When intermetallic Ca5Pt3 (space group I4/mcm, No. 140) is calculated with r2SCAN, the cell volume is 807.4 Å³ and the number of formula units Z is 4.
When wurtzite MnTe is calculated with HSE06 (remark: not the ground state), the cell volume (Z = 2) is 132.2 Å³ and the volume per atom is 33.06 Å³.
When LiCuIn2Te4 (lithium copper indium telluride) (space group I-4, No. 82) is calculated with PET-OMat-S (machine-learned potential), the cell volume (Z = 2) is 518.8 Å³.
When InTi2C (indium titanium carbide) (space group R3m, No. 160) is calculated with PET-OMat-S (machine-learned potential), the cell volume (hexagonal axes, Z = 3) is 182.9 Å³.
When intermetallic TiNiGa (space group P-62m, No. 189) is calculated with MACE-MPA-0 (machine-learned potential), the cell volume is 125.5 Å³ and the number of atoms in the cell is 9.
We ran SevenNet-0 (machine-learned potential) on InAlSb2 (indium aluminum antimonide) (space group R3m, No. 160) and found that its cell volume (hexagonal axes) is 798.7 Å³ and its number of formula units Z is 6.
We ran r2SCAN on LiRuGe (lithium ruthenium germanide) (space group P-3m1, No. 164) and found that its cell volume is 79.86 Å³ and its number of atoms in the cell is 6.
We ran r2SCANh on ordered Mg1.875Zn0.125GaPN4 (space group P1, No. 1) and found that its cell volume (64 atoms) is 696.3 Å³ and its volume per atom is 10.88 Å³.
We ran GFN1-xTB (tight binding) on SiC (space group P3m1, No. 156) (remark: doubtful: it relaxed to a cell whose proportions differ from the given one's by over 8%) and found that its cell volume is 70.83 Å³ and its number of atoms in the cell is 6.
We ran PBE on intermetallic Li2ZnAl (space group F-43m, No. 216) and found that its cell volume (Z = 4) is 240.0 Å³.
We ran SevenNet-0 (machine-learned potential) on ordered Ba0.5Sr0.5Hf0.5Zr0.5O3 (space group Pmmm, No. 47) and found that its cell volume is 148.0 Å³ and its number of atoms in the cell is 10.
When Hf2FeN (hafnium iron nitride) (space group P63/mmc, No. 194) is calculated with PET-OMat-S (machine-learned potential), the cell volume is 115.3 Å³, the number of atoms in the cell is 8 and the volume per atom is 14.41 Å³.
When Mg7NiO8 (magnesium nickel oxide) (space group P4/mmm, No. 123) is calculated with PBEsol, the cell volume (16 atoms) is 148.0 Å³ and the volume per atom is 9.249 Å³.
When intermetallic NiSn (space group P63/mmc, No. 194) is calculated with BEEF-vdW, the cell volume is 71.64 Å³ and the number of atoms in the cell is 4.
When Zr3Nb3N4 (zirconium niobium nitride) (space group R32, No. 155) is calculated with r2SCAN, the cell volume (hexagonal axes, 30 atoms) is 400.7 Å³.
When Ni2CuSn (space group F-43m) is calculated with r2SCAN, the cell volume is 208.8 Å³ and the number of atoms in the cell is 16.
When intermetallic YPtAu2 (space group I4/mmm, No. 139) is calculated with HSE06, the cell volume is 149.7 Å³ and the number of formula units Z is 2.
When intermetallic HfGaAl (space group P-6m2, No. 187) is calculated with r2SCAN, the cell volume is 51.41 Å³ and the number of atoms in the cell is 3.
We ran revTPSS on Zr2CO (space group R3m, No. 160) and found that its cell volume (hexagonal axes) is 152.4 Å³, its number of formula units Z is 3 and its volume per atom is 12.70 Å³.
When Na3Mo4O12 (space group R-3) is calculated with r2SCAN+U, the cell volume (hexagonal axes, Z = 6) is 1635 Å³.
When V2Ru2CoPt3 (space group Fmmm) is calculated with SevenNet-l3i5 (machine-learned potential), the cell volume (32 atoms) is 444.7 Å³.
When ordered In0.5Ga0.5S (space group P21/m, No. 11) is calculated with r2SCAN, the cell volume (8 atoms) is 226.1 Å³ and the volume per atom is 28.26 Å³.
We ran PBE on antifluorite K2Te and found that its cell volume is 556.7 Å³, its number of formula units Z is 4 and its volume per atom is 46.39 Å³.
We ran r2SCAN on intermetallic Ti5Ru6Al (space group Immm, No. 71) and found that its cell volume (24 atoms) is 341.3 Å³ and its volume per atom is 14.22 Å³.